VPaO4 in #65 by r2SCAN → sizes of spin moments (with spin-orbit coupling, V) 1.49 μB, net spin moment (with spin-orbit coupling) 2.00 μB per formula unit
WAcTmO6 in #149, point defect Mn_{W} by r²SCAN with HSE06 band edges (remark: 4f levels left out) → transition level above valence band (-1/-2) 1.47 eV, transition level below conduction band (-1/-2) 3.21 eV, transition level above valence band (-2/-3) 4.25 eV
CaLiTeI in #160 by LDA → lowest optical phonon at the zone centre (negative if imaginary) 18.12 cm⁻¹
GaAl3Ru4Ti4Nb4 in #215 by HSE06 → largest spin moment on one atom 1.270 μB
LaVO4 (lanthanum vanadate) in #125 by r2SCAN → mean static permittivity 16.1, mean polar phonon 60 meV, mean phonon 46 meV
Ta2TiB4 in #71 by r2SCAN → states at the Fermi level 0.18 per eV per atom
SrK2AsS4 in #1 by r²SCAN+rVV10 → calculated band gap 1.96 eV
BiAlNi2Zr2 in #122 by r2SCAN → quadrupole coupling size (Ni) 19.1 MHz, highest NQR line (Ni) 10.8 MHz, field gradient Vzz (Al) -0.44 ×10²¹ V/m², field gradient's asymmetry (Al) 0.00, quadrupole coupling size (Al) 1.57 MHz, highest NQR line (Al) 0.471 MHz